Calculations on C on N's site in amorphous Al3O3N (mean over sites) with hybrid DFT (HSE06) (remark: this method missed its lab check in oxides; a learned potential made the glass; often inside a band) yield a +1 → +2 charge transition level above the valence band top, atoms fixed in the relaxed structure of charge state +1 of -0.35 eV and an energy separation from the vertical +1 → +2 level up to the conduction band edge of 4.90 eV.

Calculations on Y2Au2Sn (space group P4/mbm) with DFT (r2SCAN) yield an avg. Bader charge (Y) of 1.77 e, an avg. Bader charge (Au) of -1.52 e and an avg. Bader charge (Sn) of -0.49 e.

Calculations on FeBrCl (space group P63mc) with hybrid DFT (HSE06) yield a calculated Eg of 3.7 eV.

Calculations on monoclinic molybdenum ditelluride (001) with an orthorhombic Ti6Ge5(011) overlayer with r2SCAN+rVV10 yield an interfacial work of separation of 1.31 J/m², a minimum distance across the interface d_min of 2.65 Å and a contact potential difference V_CPD of -0.77 eV.